r2SCAN meta-GGA predicts that monoclinic GaNb₂O₅ (P2₁/m) has a largest atomic moment of 0.23 μB, a magnetisation of 0.00 T and a lead of parallel spins over the best other order of -7 meV per magnetic atom. r²SCAN+U gives monoclinic FrFe₂Cl₇ (C2/m) a largest atomic moment of 4.05 μB, a magnetisation of 0.00 T and a lead of parallel spins over the best other order of -1 meV per magnetic atom. r2SCAN meta-GGA gives cubic Hf₃WN₄ (Pm-3m) (remark: the magnetic order is undecided) a largest atomic moment of 0.17 μB, a magnetisation of 0.04 T, a size of the spin polarisation at Fermi level of 8 % and a lead of parallel spins over the best other order of 3 meV per magnetic atom. r2SCAN meta-GGA predicts that orthorhombic SnVO₄ (Cmmm) (remark: the magnetic order is undecided) has a largest atomic moment of 0.82 μB, a magnetisation of 0.18 T and a lead of parallel spins over the best other order of 1 meV per magnetic atom. r2SCAN meta-GGA gives ZrCrFe (Cmcm) a largest atomic moment of 2.54 μB, a magnetisation of 0.44 T, a size of the spin polarisation at Fermi level of 32 % and a lead of parallel spins over the best other order of -120 meV per magnetic atom. r²SCAN+rVV10 predicts that orthorhombic RuV₂O₇ (Fmmm) has a largest atomic moment of 0.54 μB, a magnetisation of 0.00 T and a lead of parallel spins over the best other order of -65 meV per magnetic atom. r²SCAN+U gives CrMoO4 (C2/m) a largest atomic moment of 2.40 μB, a magnetisation of 0.00 T and a lead of parallel spins over the best other order of -20 meV per magnetic atom. r2SCAN meta-GGA gives AlB2-type UB₂ (remark: the magnetic order is undecided) a largest atomic moment of 1.02 μB, a magnetisation of 0.42 T, a size of the spin polarisation at Fermi level of 20 % and a lead of parallel spins over the best other order of 2 meV per magnetic atom. r2SCAN meta-GGA predicts that tetragonal Ni₅CuZn₃ (I4mm) (remark: the magnetic order is undecided) has a largest atomic moment of 0.34 μB, a magnetisation of 0.04 T, a size of the spin polarisation at Fermi level of 14 % and a lead of parallel spins over the best other order of 1 meV per magnetic atom. r²SCAN+rVV10 gives orthorhombic BiScIrO₆ (P2₁2₁2₁) a largest atomic moment of 0.45 μB, a magnetisation of 0.00 T, a size of the spin polarisation at Fermi level of 0.00 % and a lead of parallel spins over the best other order of -29 meV per magnetic atom. r2SCAN meta-GGA gives KSbO3-type La₃Ir₃O₁₁ (remark: the magnetic order is undecided) a largest atomic moment of 0.44 μB, a magnetisation of 0.03 T, a size of the spin polarisation at Fermi level of 41 % and a lead of parallel spins over the best other order of -12 meV per magnetic atom. r2SCAN meta-GGA predicts that monoclinic MgRu₂O₅ (Cm) has a largest atomic moment of 1.15 μB, a magnetisation of 0.00 T and a lead of parallel spins over the best other order of -10 meV per magnetic atom. r2SCAN meta-GGA gives tetragonal Ta₂MnB₂ (P4/mbm) a largest atomic moment of 1.36 μB, a magnetisation of 0.00 T, a size of the spin polarisation at Fermi level of 0.00 % and a lead of parallel spins over the best other order of -27 meV per magnetic atom. r2SCAN meta-GGA predicts that Sr2MgNi16 (R3m) has a largest atomic moment of 0.69 μB, a magnetisation of 0.41 T, a size of the spin polarisation at Fermi level of 71 % and a lead of parallel spins over the best other order of 38 meV per magnetic atom. r2SCAN meta-GGA gives cubic HfMnFe₄ (F-43m) a largest atomic moment of 3.61 μB, a magnetisation of 1.67 T, a size of the spin polarisation at Fermi level of 3 % and a lead of parallel spins over the best other order of 131 meV per magnetic atom. r²SCAN+U predicts that GaV2O4 (I41/amd) has a largest atomic moment of 1.83 μB, a magnetisation of 0.00 T and a size of the spin polarisation at Fermi level of 0.00 %. r2SCAN meta-GGA predicts that monoclinic Mn₂MoN₃ (Cm) has a largest atomic moment of 3.59 μB, a magnetisation of 0.00 T and a lead of parallel spins over the best other order of -275 meV per magnetic atom. r²SCAN+rVV10 predicts that rhombohedral FeSb₂Se₄ (R-3m) has a largest atomic moment of 3.38 μB and a magnetisation of 0.00 T. r2SCAN meta-GGA predicts that rhombohedral Ti₃VO₆ (R3) has a largest atomic moment of 1.79 μB, a magnetisation of 0.11 T, a size of the spin polarisation at Fermi level of 100 % and a lead of parallel spins over the best other order of 62 meV per magnetic atom. r2SCAN meta-GGA predicts that Sr8PbY3Cu8Nb4O32 (Immm) has a largest atomic moment of 0.40 μB, a magnetisation of 0.00 T and a size of the spin polarisation at Fermi level of 0.00 %. r²SCAN+rVV10 gives orthorhombic CsGd₂CuS₄ (Cmcm) a largest atomic moment of 6.95 μB, a magnetisation of 0.00 T and a lead of parallel spins over the best other order of -4 meV per magnetic atom. r2SCAN meta-GGA gives tetragonal BaCo₂Ge₂ (I4/mmm) a largest atomic moment of 1.30 μB, a magnetisation of 0.00 T, a size of the spin polarisation at Fermi level of 0.00 % and a lead of parallel spins over the best other order of -26 meV per magnetic atom. HSE06 hybrid DFT predicts that monoclinic ZnFe₂S₄ (Pc) has a largest atomic moment of 3.73 μB, a magnetisation of 0.00 T and a lead of parallel spins over the best other order of -342 meV per magnetic atom. r²SCANh gives La3FeO6 (Cmc21) (remark: the magnetic order is undecided) a largest atomic moment of 3.72 μB, a magnetisation of 0.37 T and a lead of parallel spins over the best other order of 1 meV per magnetic atom. r2SCAN meta-GGA gives rhombohedral CrP₂Se₆ (R3) a largest atomic moment of 2.73 μB, a magnetisation of 0.10 T, a size of the spin polarisation at Fermi level of 100 % and a lead of parallel spins over the best other order of 8 meV per magnetic atom. r²SCAN+U gives AgCo5O8 (I-4m2) (remark: the magnetic order is undecided) a largest atomic moment of 2.50 μB. r2SCAN meta-GGA predicts that cubic MgMn₃O₄ (P-43m) has a largest atomic moment of 3.91 μB, a magnetisation of 0.00 T and a lead of parallel spins over the best other order of -220 meV per magnetic atom. r²SCAN+rVV10 predicts that tetragonal Mn₆GePo₄ (P4/nmm) has a largest atomic moment of 4.24 μB, a magnetisation of 0.00 T and a lead of parallel spins over the best other order of -321 meV per magnetic atom. r²SCAN+U gives tetragonal Sr₂NiO₄ (I4/mmm) a largest atomic moment of 0.85 μB, a magnetisation of 0.00 T, a size of the spin polarisation at Fermi level of 100 % and a lead of parallel spins over the best other order of 9.3 meV per magnetic atom. r²SCAN+rVV10 predicts that Hf6O12(O2) (P-1) has a largest atomic moment of 0.58 μB and a magnetisation of 0.00 T. r2SCAN meta-GGA predicts that tetragonal FeNi₄Zn₃ (P4/mmm) (remark: the magnetic order is undecided) has a largest atomic moment of 3.13 μB, a magnetisation of 0.00 T, a size of the spin polarisation at Fermi level of 0.00 % and a lead of parallel spins over the best other order of -2 meV per magnetic atom. r2SCAN meta-GGA gives orthorhombic YFeAl (Imma) (remark: the magnetic order is undecided) a largest atomic moment of 2.76 μB, a magnetisation of 0.00 T, a size of the spin polarisation at Fermi level of 0.00 % and a lead of parallel spins over the best other order of -4 meV per magnetic atom. In the lab, YFeAl (MgZn2 type, P63/mmc) shows a saturation moment per atom of 0.033 μB.